DFT results

formula, space group, case, functional, result
Al3 Ba1 Cu2, P6/mmm, (101̄0)-oriented surface, the study of adsorption in HSE06+D4 (starting from r2SCAN+rVV10's structures), HSE06+D4 adsorption energy of hydrogen -0.59 eV
Ir1 Si1 Sr2, Pnma, (100)-oriented surface, the study of adsorption in HSE06+D4 (starting from r2SCAN's structures), HSE06+D4 adsorption energy of hydrogen -0.79 eV; energy of adsorption of CO from the D4-corrected HSE06 hybrid functional -2.48 eV; HSE06-D4 adsorption energy of H relative to that of CO 1.69 eV